Simulation summary

r2SCAN+rVV10 run on RbBrClF (P21/m) finished: cell volume per atom = 25.1 Å³/atom